| crystal | symmetry | method | diffusion Monte Carlo correction to the cohesive energy [eV atom⁻¹] |
|---|---|---|---|
| C6H4BO2Br | C2/c | diffusion Monte Carlo on cohesion (with LDA's fixed nodes, against r²SCAN+rVV10) | -0.07 |
| dmitryivanovite (Al2CaO4) | - | diffusion Monte Carlo on cohesion (with LDA's fixed nodes, against r²SCAN) | -0.04 |
| Mg3BN3 | #194 | diffusion Monte Carlo on cohesion (with LDA's fixed nodes, against r²SCAN) | -0.06 |
| B5C36N5 | #1 | diffusion Monte Carlo on cohesion (with LDA's fixed nodes, against r²SCAN) | 0.00 |